wurtzite cuprous chloride by MACE-MPA-0 (machine-learned potential) -> volume of the conventional unit cell 80.25 Å³, number of atoms in the cell 4